First-principles data

## Fe2O3 [R-3c]
rigid-ion Morse (force field) results
volume of the conventional unit cell (hexagonal axes, 30 atoms): 285.1 Å³

## ZnSn2O5 [Cmcm]
DFT-HSE06 results
volume of the conventional unit cell: 417.0 Å³
number of atoms in the cell: 32

## Mg32V7MoO40 [P4/m]
r2SCAN+U results
volume of the conventional unit cell (Z = 1): 763.2 Å³

## TiPt₄Al [Cmmm]
DFT-HSE06 results
volume of the conventional unit cell: 179.5 Å³
number of formula units Z: 2

## Y₃C₂ [R3̄m]
MACE-MPA-0 (machine-learned potential) results
volume of the conventional unit cell (hexagonal axes, 15 atoms): 331.8 Å³

## γ'-MoC [P6₃/mmc]
SCAN results
volume of the conventional unit cell (Z = 4): 83.04 Å³
volume per atom: 10.38 Å³

## RhGe [Pnma]
PET-MAD-S 1.6 (machine-learned potential) results
volume of the conventional unit cell: 122.2 Å³
number of formula units Z: 4

## MnP-type PdGe
MACE-MPA-0 (machine-learned potential) results
volume of the conventional unit cell: 131.8 Å³
number of atoms in the cell: 8

## La31Y [Pm-3m]
DFT-r2SCAN results
volume of the conventional unit cell (32 atoms): 1180 Å³

## SrP3 [C2/m]
r2SCAN+rVV10 results
volume of the conventional unit cell: 706.2 Å³
number of formula units Z: 8

## Hf₄AuSiC₂ [Amm2]
DFT-r2SCAN results
volume of the conventional unit cell (16 atoms): 254.9 Å³

## AuPd₃ [Cmmm]
optB88-vdW results
volume of the conventional unit cell: 128.6 Å³
number of atoms in the cell: 8

## PtTe₂ [Fd3̄m]
DFT-PBEsol results
volume of the conventional unit cell (Z = 16): 1369 Å³

## LiAg₂P₃S₉ [C2/m]
r2SCAN+rVV10 results
volume of the conventional unit cell (Z = 4): 1249 Å³
volume per atom: 20.81 Å³

## Sr₂ZrRuO₆ [C2/m]
DFT-PBE results
volume of the conventional unit cell: 265.8 Å³
number of atoms in the cell: 20

## CdZnTe₂ [Cm]
Stillinger-Weber (force field) results
volume of the conventional unit cell (16 atoms): 496.3 Å³

## BaCaPdCd [R3m]
DFT-r2SCAN results
volume of the conventional unit cell (hexagonal axes, Z = 3): 387.1 Å³

## NaCu₄Se₄ [P6₃/mmc]
DFT-r2SCAN results
volume of the conventional unit cell: 352.4 Å³
number of atoms in the cell: 18

## Ti₃V₂P₃ [P6₃/mcm]
DFT-PBE results
volume of the conventional unit cell (16 atoms): 218.2 Å³

## Cu₂BaO₂ [I4₁/amd]
MACE-MPA-0 (machine-learned potential) results
volume of the conventional unit cell (Z = 4): 337.6 Å³
volume per atom: 16.88 Å³

## InCuO [P4₃22]
MACE-MPA-0 (machine-learned potential) results
volume of the conventional unit cell (Z = 4): 210.8 Å³

## LiMn₃Fe₃P₄ [P6̄m2]
DFT-r2SCAN results
volume of the conventional unit cell: 131.2 Å³
number of atoms in the cell: 11

## ZnInSbTe [R3m]
PET-OMAD-S (machine-learned potential) results
volume of the conventional unit cell (hexagonal axes): 378.0 Å³
number of formula units Z: 3

## Pt [Fm3̄m]
DFT-PBE results
volume of the conventional unit cell: 62.47 Å³
number of atoms in the cell: 4
volume per atom: 15.62 Å³